DFT results

Within r2SCAN+D4, LiInS2 in Pna21 is found to have a volume of the conventional unit cell (16 atoms) of 361.4 Å³. Na2PtTe2 in Cmc2_1, No. 36 was studied in r2SCAN+rVV10, where its volume of the conventional unit cell equals 535.0 Å³ and its number of atoms in the cell equals 20.